According to r²SCAN, cubic MnNiPtAl (space group F-43m, #216) has an energy above hull of 28 meV/atom, a cohesive energy of 4.98 eV/atom, a states at Fermi level of 0.61 per eV per atom, an unenhanced Sommerfeld coefficient of 5.80 mJ/(mol K²), a density of 10.36 g/cm³ and a formation energy with spin-orbit coupling of -0.682 eV/atom. At the r²SCAN level, Pd4Au7 (space group P-1) shows an energy above hull of 0.0 meV/atom, a cohesive energy of 3.78 eV/atom, a states at Fermi level of 0.29 per eV per atom, an unenhanced Sommerfeld coefficient of 7.5 mJ/(mol K²), a density of 16.49 g/cm³ and a formation energy with spin-orbit coupling of -0.115 eV/atom. At the r²SCAN level, tetragonal Sr2NiCu3Sn4 (space group P-4m2, #115) shows an energy above hull of 37 meV/atom, a cohesive energy of 3.65 eV/atom, a states at Fermi level of 0.45 per eV per atom, an unenhanced Sommerfeld coefficient of 10.5 mJ/(mol K²), a density of 6.84 g/cm³ and a formation energy with spin-orbit coupling of -0.357 eV/atom. According to r²SCAN, orthorhombic HfMnAl (space group Imma, #74) has an energy above hull of 1 meV/atom, a cohesive energy of 4.78 eV/atom, a states at Fermi level of 0.72 per eV per atom, an unenhanced Sommerfeld coefficient of 5.10 mJ/(mol K²), a density of 8.64 g/cm³ and a formation energy with spin-orbit coupling of -0.393 eV/atom. At the r²SCAN+U level, rhombohedral Cu2NiIrO6 (space group R3, #146) shows an energy above hull of 73 meV/atom, a states at Fermi level of 0.17 per eV per atom, an unenhanced Sommerfeld coefficient of 4.1 mJ/(mol K²), a density of 7.90 g/cm³ and a formation energy with spin-orbit coupling of -0.884 eV/atom. At the r²SCAN+rVV10 level, cubic SrNi4Bi12 (space group Im-3, #204) shows an energy above hull of 10 meV/atom, a cohesive energy of 3.19 eV/atom, a states at Fermi level of 0.52 per eV per atom, an unenhanced Sommerfeld coefficient of 20.9 mJ/(mol K²), a density of 10.52 g/cm³ and a formation energy with spin-orbit coupling of -0.078 eV/atom. According to r²SCAN, monoclinic PtSc6Se5 (space group C2/m, #12) has an energy above hull of 2 meV/atom, a cohesive energy of 5.29 eV/atom, a states at Fermi level of 0.25 per eV per atom, an unenhanced Sommerfeld coefficient of 7.2 mJ/(mol K²), a density of 5.72 g/cm³ and a formation energy with spin-orbit coupling of -1.748 eV/atom. According to r²SCAN+rVV10, orthorhombic Sr2Pd2Sb3 (space group Cmcm, #63) has an energy above hull of 73 meV/atom, a cohesive energy of 3.87 eV/atom, a states at Fermi level of 0.31 per eV per atom, an unenhanced Sommerfeld coefficient of 5.11 mJ/(mol K²), a density of 7.00 g/cm³ and a formation energy with spin-orbit coupling of -0.847 eV/atom. According to r²SCAN, tetragonal Au4Zn3Ga (space group I4/mmm, #139) has an energy above hull of 62 meV/atom, a cohesive energy of 2.78 eV/atom, a states at Fermi level of 0.22 per eV per atom, an unenhanced Sommerfeld coefficient of 4.08 mJ/(mol K²), a density of 13.78 g/cm³ and a formation energy with spin-orbit coupling of -0.173 eV/atom. According to r²SCAN, NaCuUSe4 (space group P21/m) has an energy above hull of 57 meV/atom, a cohesive energy of 3.97 eV/atom, a states at Fermi level of 0.14 per eV per atom, an unenhanced Sommerfeld coefficient of 2.31 mJ/(mol K²), a density of 6.32 g/cm³ and a formation energy with spin-orbit coupling of -1.036 eV/atom. According to r²SCAN+U, trigonal Sr3NiTc2O9 (space group P-3m1, #164) has an energy above hull of 0.0 meV/atom, a states at Fermi level of 0.21 per eV per atom, an unenhanced Sommerfeld coefficient of 7.3 mJ/(mol K²) and a density of 6.00 g/cm³. According to r²SCAN, hexagonal CuAl6Si2 (space group P-62m, #189) has an energy above hull of 124 meV/atom, a cohesive energy of 3.81 eV/atom, a states at Fermi level of 0.34 per eV per atom, an unenhanced Sommerfeld coefficient of 7.11 mJ/(mol K²) and a density of 3.35 g/cm³. According to r²SCAN+rVV10, In4GeSb2Po (space group I-42m) has an energy above hull of 12 meV/atom, a cohesive energy of 3.00 eV/atom, a states at Fermi level of 0.002 per eV per atom, an unenhanced Sommerfeld coefficient of 0.032 mJ/(mol K²), a density of 5.98 g/cm³ and a formation energy with spin-orbit coupling of -0.144 eV/atom. At the r²SCAN level, cubic Ce3Pd20Si6 (space group Fm-3m, #225) shows an energy above hull of 0.0 meV/atom, a cohesive energy of 5.01 eV/atom, a states at Fermi level of 0.49 per eV per atom, an unenhanced Sommerfeld coefficient of 33.9 mJ/(mol K²) and a density of 9.68 g/cm³. At the r²SCAN+rVV10 level, cubic CuMn5Te8 (space group F-43m, #216) shows an energy above hull of 27 meV/atom, a cohesive energy of 3.37 eV/atom, a states at Fermi level of 0.36 per eV per atom, an unenhanced Sommerfeld coefficient of 11.8 mJ/(mol K²), a density of 6.06 g/cm³ and a formation energy with spin-orbit coupling of -0.407 eV/atom. At the r²SCAN level, cubic FeCo7 (space group Im-3m, #229) shows an energy above hull of 4 meV/atom, a cohesive energy of 4.77 eV/atom, a states at Fermi level of 0.83 per eV per atom, an unenhanced Sommerfeld coefficient of 15.68 mJ/(mol K²) and a density of 8.79 g/cm³.